- spinel CoCr2O4 (space group Fd-3m, cubic): PBEsol site-resolved spin magnetic moment of Co 2.16 μB